tetragonal Mg6In2N in P4/mmm, #123 by DFT-HSE06 -> volume of the conventional unit cell 173.5 Å³, number of atoms in the cell 9
hexagonal K2NaP in P6_3/mmc, #194 by r²SCAN+rVV10 -> volume of the conventional unit cell (8 atoms) 237.0 Å³, volume per atom 29.62 Å³
cubic Na2PtIn in F-43m, #216 by DFT-PBE -> volume of the conventional unit cell 326.2 Å³, number of formula units Z 4, volume per atom 20.39 Å³
rhombohedral LaAgTeS in R-3m, #166 by r²SCAN+rVV10 -> volume of the conventional unit cell (hexagonal axes) 665.0 Å³, number of formula units Z 6
Mo6AgS8 in R-3 by GFN1-xTB (tight binding) -> volume of the conventional unit cell (hexagonal axes, 45 atoms) 858.2 Å³
monoclinic Na3YP2O8 in C2/m, #12 by DFT-PBEsol -> volume of the conventional unit cell 349.8 Å³, number of formula units Z 2, volume per atom 12.49 Å³
TlGeBr2Cl in Cm by r²SCAN+rVV10 -> volume of the conventional unit cell 323.0 Å³, number of formula units Z 2, volume per atom 32.30 Å³
cubic GdBO3 (gadolinium borate) in Pm-3m, #221 by DFT-r2SCAN -> volume of the conventional unit cell 42.70 Å³, number of formula units Z 1
trigonal HfMo3N4 in P-3m1, #164 by DFT-PBE -> volume of the conventional unit cell (Z = 1) 84.16 Å³
orthorhombic Bi2Au4O5 in Pnna, #52 by DFT-r2SCAN -> volume of the conventional unit cell 744.5 Å³, number of atoms in the cell 44, volume per atom 16.92 Å³
cubic Cs2InCrCl6 in Fm-3m, #225 by DFT (LDA) (remark: not the ground state) -> volume of the conventional unit cell (40 atoms) 1082 Å³
orthorhombic bismuth metasilicate in Cmc2_1, #36 by MACE-MPA-0 (machine-learned potential) -> volume of the conventional unit cell 466.0 Å³, number of atoms in the cell 32